Calculated properties

Task: estimate the WC result for the (100) facet of BiInSe3 (Pnma, No. 62) (film thickness 14.7 Å) (remark: doubtful: it includes the strain energy of another functional's geometry).
Answer: surface energy per unit area 0.4 J m⁻²

Task: estimate the r²SCAN result for the (20-1) facet of ordered CoGe0.5Si0.5 (P2_1, No. 4) (non-spin-polarized).
Answer: surface energy per unit area 1.8 J m⁻²

Task: estimate the r²SCAN result for the (001) facet of Al2SiO (I-42d, No. 122) (terminated by half a plane of Al over SiO).
Answer: surface energy per unit area 0.6 J m⁻²

Q: What does r²SCAN give for the (013) facet of HfPdAl (Amm2, No. 38)?
A: The surface energy per unit area is 1.9 J m⁻².